r²SCAN predicts that SrIr2GaGe (space group P4/nmm) (remark: metallic, and in good metals electrons carry most of the heat) has a B/G ratio of 2.50, a compressional wave velocity of 4.37 km s⁻¹, a transverse sound velocity of 2.23 km s⁻¹, an average elastic wave velocity vm of 2.50 km s⁻¹, a θ_Debye of 280 K and a κL,min of 0.70 W/m-K.